Compound, Space group, Functional, Imaginary dielectric function ε_2 (interband only) at 0.5 eV, Imaginary dielectric function ε_2 (interband only) at 0.75 eV, Imaginary dielectric function ε_2 (interband only) at 1 eV, Imaginary dielectric function ε_2 (interband only) at 1.25 eV, Imaginary dielectric function ε_2 (interband only) at 1.5 eV, Imaginary dielectric function ε_2 (interband only) at 2 eV
Y5GeBi4, I4/m, r2SCAN+rVV10, 12, 26, 20, 15, 11, 8.8